Computed values

PBE0 predicts that the Hf–C complex (HfGa–CO) in monoclinic gallium(III) oxide (remark: the host may rearrange around C_O–Hf_Ga(+3)) has a metastable transition level above valence band (+4/+3) of 2.25 eV.

DFT-HSE06 predicts that the vacancy–Zr complex (VHf–ZrHf) in monoclinic hafnia (space group P21/c) has a metastable transition level above valence band (-2/-3) of 2.23 eV and a metastable transition level below conduction band (-2/-3) of 3.46 eV.

DFT-HSE06 gives the N–Ga complex (NO–GaSi) in α-quartz silica (space group P3221) (remark: the host may rearrange around Ga_Si–N_O(+3); Ga_Si–N_O(+3) may not be converged) a metastable transition level above valence band (+3/+2) of 1.08 eV and a metastable transition level below conduction band (+3/+2) of 6.70 eV.

DFT-HSE06 gives the vacancy–C complex (VO–CO) in monoclinic zirconium dioxide (space group P21/c) a metastable transition level above valence band (+5/+4) of 2.52 eV, a metastable transition level below conduction band (+5/+4) of 2.69 eV, a metastable transition level above valence band (+4/+3) of 2.64 eV, a metastable transition level below conduction band (+4/+3) of 2.56 eV, a metastable transition level above valence band (+3/+2) of 2.81 eV and a metastable transition level below conduction band (+3/+2) of 2.40 eV.

DFT-r2SCAN gives Al on Hf's site next to Mg on Hf's site in HfZrO4 (space group Pc) (an ordered alloy) a metastable transition level above valence band (-2/-3) of 0.84 eV.

DFT-r2SCAN predicts that the La–Ge complex (LaAl–GeAl) in alpha-aluminum oxide has a metastable transition level above valence band (+1/0) of 5.28 eV, a metastable transition level above valence band (0/-1) of 4.37 eV and a metastable transition level above valence band (-1/-2) of 6.75 eV.

DFT-r2SCAN predicts that the F–F complex (FO–FO) in wurtzite beryllium oxide has a metastable transition level above valence band (+2/+1) of 6.09 eV, a metastable transition level above valence band (+1/0) of 5.89 eV, a metastable transition level above valence band (0/-1) of 7.38 eV and a metastable transition level above valence band (-1/-2) of 7.57 eV.

DFT-HSE06 predicts that N replacing O (NO) in cubic scandia has a metastable transition level above valence band (+4/+3) of 1.45 eV, a metastable transition level below conduction band (+4/+3) of 4.25 eV, a metastable transition level above valence band (+3/+2) of 1.15 eV, a metastable transition level below conduction band (+3/+2) of 4.54 eV, a metastable transition level above valence band (+2/+1) of 1.87 eV and a metastable transition level below conduction band (+2/+1) of 3.83 eV.

DFT-r2SCAN predicts that Al on Ga's site next to N on O's site in InGaZnO4 (space group P2/m) (an ordered alloy) has a metastable transition level above valence band (+3/+2) of -0.24 eV, a metastable transition level above valence band (+2/+1) of 0.22 eV and a metastable transition level above valence band (+1/0) of -0.12 eV.

DFT-HSE06 predicts that the Sc–C complex (ScAl–CN) in wurtzite aluminum nitride (space group P63mc) has a metastable transition level above valence band (+3/+2) of 0.60 eV, a metastable transition level below conduction band (+3/+2) of 5.00 eV, a metastable transition level above valence band (+2/+1) of 0.39 eV, a metastable transition level below conduction band (+2/+1) of 5.21 eV, a metastable transition level above valence band (+1/0) of 0.50 eV and a metastable transition level below conduction band (+1/0) of 5.10 eV.

DFT-r2SCAN gives the vacancy–In complex (VSe–InZn) in zinc blende ZnSe a metastable transition level above valence band (+3/+2) of -0.04 eV, a metastable transition level above valence band (+2/+1) of -0.10 eV, a metastable transition level above valence band (+1/0) of 1.69 eV and a metastable transition level above valence band (0/-1) of 1.53 eV.